First-principles data

| formula | symmetry | theory | result |
|---|---|---|---|
| CmCrPo2O | C2/m | r2SCAN | hull distance 108 meV/atom; crystal binding energy relative to isolated atoms 4.36 eV/atom; density of states at the Fermi level 0.29 per eV per atom; bare electronic specific heat coefficient γ 0.82 ×10⁻⁴ k_B/K per atom; volumetric mass density 10.14 g/cm^3; total magnetic moment 0.00 μB per formula unit |
| MgWIr2 | P4/mmm | r2SCAN | hull distance 5 meV/atom; crystal binding energy relative to isolated atoms 6.36 eV/atom; density of states at the Fermi level 0.45 per eV per atom; bare electronic specific heat coefficient γ 4.28 mJ/(mol K²); volumetric mass density 16.43 g/cm^3; formation energy per atom including spin-orbit coupling -0.359 eV/atom |
| Sr2MgPd3Sb4 | P-4m2 | r2SCAN | hull distance 33 meV/atom; crystal binding energy relative to isolated atoms 3.60 eV/atom; density of states at the Fermi level 0.36 per eV per atom; bare electronic specific heat coefficient γ 8.4 mJ/(mol K²); volumetric mass density 6.88 g/cm^3; formation energy per atom including spin-orbit coupling -0.819 eV/atom |
| Sc2MgSb2 | P4/mbm | r2SCAN | hull distance 112 meV/atom; crystal binding energy relative to isolated atoms 3.76 eV/atom; density of states at the Fermi level 0.23 per eV per atom; bare electronic specific heat coefficient γ 2.70 mJ/(mol K²); volumetric mass density 5.05 g/cm^3; formation energy per atom including spin-orbit coupling -0.784 eV/atom |
| PdPt2B | Imma | r2SCAN | hull distance 45 meV/atom; crystal binding energy relative to isolated atoms 5.62 eV/atom; density of states at the Fermi level 0.56 per eV per atom; bare electronic specific heat coefficient γ 5.28 mJ/(mol K²); volumetric mass density 15.57 g/cm^3; formation energy per atom including spin-orbit coupling -0.183 eV/atom |
| Sr3LaBi4Cu2O12 | P1 | r²SCAN+U+rVV10 | hull distance 64 meV/atom; density of states at the Fermi level 0.10 per eV per atom; bare electronic specific heat coefficient γ 5.1 mJ/(mol K²); volumetric mass density 7.49 g/cm^3; formation energy per atom including spin-orbit coupling -1.949 eV/atom |
| CaNiRuGe2 | I-4m2 | r2SCAN | hull distance 0.0 meV/atom; crystal binding energy relative to isolated atoms 4.73 eV/atom; density of states at the Fermi level 0.32 per eV per atom; bare electronic specific heat coefficient γ 3.75 mJ/(mol K²); volumetric mass density 6.69 g/cm^3 |
| V6IrSb | Pm-3 | r2SCAN | hull distance 83 meV/atom; crystal binding energy relative to isolated atoms 5.05 eV/atom; density of states at the Fermi level 1.03 per eV per atom; bare electronic specific heat coefficient γ 19.44 mJ/(mol K²); volumetric mass density 9.08 g/cm^3; formation energy per atom including spin-orbit coupling -0.343 eV/atom |
| Mg6AgSn5 | Cmmm | r2SCAN | hull distance 141 meV/atom; crystal binding energy relative to isolated atoms 2.51 eV/atom; density of states at the Fermi level 0.33 per eV per atom; bare electronic specific heat coefficient γ 9.4 mJ/(mol K²); volumetric mass density 5.13 g/cm^3; formation energy per atom including spin-orbit coupling -0.060 eV/atom |
| SrPd3Al5 | Cmcm | r2SCAN | hull distance 29 meV/atom; crystal binding energy relative to isolated atoms 4.28 eV/atom; density of states at the Fermi level 0.37 per eV per atom; bare electronic specific heat coefficient γ 7.83 mJ/(mol K²); volumetric mass density 5.31 g/cm^3 |
| Sc2ZrCu3 | P4/mmm | r2SCAN | hull distance 23 meV/atom; crystal binding energy relative to isolated atoms 4.45 eV/atom; density of states at the Fermi level 0.65 per eV per atom; bare electronic specific heat coefficient γ 9.18 mJ/(mol K²); volumetric mass density 6.03 g/cm^3 |
| Ta2V4Ge3N3 | C2/c | r2SCAN | hull distance 118 meV/atom; crystal binding energy relative to isolated atoms 5.79 eV/atom; density of states at the Fermi level 0.51 per eV per atom; bare electronic specific heat coefficient γ 14.5 mJ/(mol K²); volumetric mass density 9.18 g/cm^3; formation energy per atom including spin-orbit coupling -0.741 eV/atom |
| ScZrSb | I4/mmm | r2SCAN | hull distance 7 meV/atom; crystal binding energy relative to isolated atoms 4.92 eV/atom; density of states at the Fermi level 1.08 per eV per atom; bare electronic specific heat coefficient γ 7.62 mJ/(mol K²); volumetric mass density 6.19 g/cm^3; formation energy per atom including spin-orbit coupling -0.835 eV/atom |
| V2RhPt8 | C2/m | r2SCAN | hull distance 45 meV/atom; crystal binding energy relative to isolated atoms 5.85 eV/atom; density of states at the Fermi level 0.94 per eV per atom; bare electronic specific heat coefficient γ 24.4 mJ/(mol K²); volumetric mass density 18.06 g/cm^3; formation energy per atom including spin-orbit coupling -0.359 eV/atom |
| GdCo12B6 | R-3m | r2SCAN | hull distance 13 meV/atom; crystal binding energy relative to isolated atoms 5.40 eV/atom; density of states at the Fermi level 0.58 per eV per atom; bare electronic specific heat coefficient γ 25.8 mJ/(mol K²); volumetric mass density 8.29 g/cm^3 |
| La3IrIn | Cm | r2SCAN | hull distance 53 meV/atom; crystal binding energy relative to isolated atoms 4.89 eV/atom; density of states at the Fermi level 0.74 per eV per atom; bare electronic specific heat coefficient γ 8.70 mJ/(mol K²); volumetric mass density 8.01 g/cm^3; formation energy per atom including spin-orbit coupling -0.617 eV/atom |
| Ho6FeBi2 | P-62m | r²SCAN+rVV10 | hull distance 0.0 meV/atom; density of states at the Fermi level 0.69 per eV per atom; bare electronic specific heat coefficient γ 14.67 mJ/(mol K²); volumetric mass density 9.99 g/cm^3; non-4f contribution to the total magnetic moment 0.47 μB per formula unit; formation energy per atom including spin-orbit coupling -0.504 eV/atom |
| U3Rh4Sn13 | Pm-3n | r2SCAN | hull distance 15 meV/atom; crystal binding energy relative to isolated atoms 4.40 eV/atom; density of states at the Fermi level 0.42 per eV per atom; bare electronic specific heat coefficient γ 20.0 mJ/(mol K²); volumetric mass density 9.69 g/cm^3; formation energy per atom including spin-orbit coupling -0.363 eV/atom |
| NiPd14In | Amm2 | r2SCAN | hull distance 44 meV/atom; crystal binding energy relative to isolated atoms 4.12 eV/atom; density of states at the Fermi level 1.12 per eV per atom; bare electronic specific heat coefficient γ 42.2 mJ/(mol K²); volumetric mass density 11.5 g/cm^3 |
| Sr2PdAl3 | P63/mmc | r2SCAN | hull distance 61 meV/atom; crystal binding energy relative to isolated atoms 3.55 eV/atom; density of states at the Fermi level 0.41 per eV per atom; bare electronic specific heat coefficient γ 5.82 mJ/(mol K²); volumetric mass density 4.45 g/cm^3 |
| Y6C2OS3 | C2/m | r2SCAN | hull distance 20 meV/atom; crystal binding energy relative to isolated atoms 6.26 eV/atom; density of states at the Fermi level 0.26 per eV per atom; bare electronic specific heat coefficient γ 7.3 mJ/(mol K²); volumetric mass density 5.04 g/cm^3 |
| Cs3CeCu2Cl9 | P-3m1 | r²SCAN+rVV10 | hull distance 10 meV/atom; crystal binding energy relative to isolated atoms 3.74 eV/atom; density of states at the Fermi level 0.70 per eV per atom; bare electronic specific heat coefficient γ 24.9 mJ/(mol K²); volumetric mass density 4.01 g/cm^3 |
| Y2Rh5CuSi2 | P4/mbm | r2SCAN | hull distance 60 meV/atom; crystal binding energy relative to isolated atoms 5.72 eV/atom; density of states at the Fermi level 0.36 per eV per atom; bare electronic specific heat coefficient γ 8.5 mJ/(mol K²); volumetric mass density 8.53 g/cm^3 |
| Pd5Cu5Au2 | C2/m | r2SCAN | hull distance 33 meV/atom; crystal binding energy relative to isolated atoms 4.01 eV/atom; density of states at the Fermi level 0.38 per eV per atom; bare electronic specific heat coefficient γ 10.7 mJ/(mol K²); volumetric mass density 12.28 g/cm^3; formation energy per atom including spin-orbit coupling -0.109 eV/atom |